Calculated properties

formula  symmetry  system  functional  mean outward relaxation of the nearest neighbours around the defect [Å]  maximum host-atom displacement [Å]
Zr5Al2Sn  Fmmm  neutral Sn-on-Zr antisite (14-fold site), 32-atom cell  r2SCAN  0.020  0.168
monoclinic Cd2HgSeTe2  C2  neutral mercury vacancy defect, supercell size: 24 atoms  PBEsol  -0.490  0.531
trigonal URuSn  P31m  neutral tin vacancy defect, supercell size: 27 atoms  PBEsol  -0.604  1.922
orthorhombic Cs2Ga3  Fmmm  neutral gallium vacancy defect (4-fold site), supercell size: 30 atoms  r2SCAN  -0.139  0.286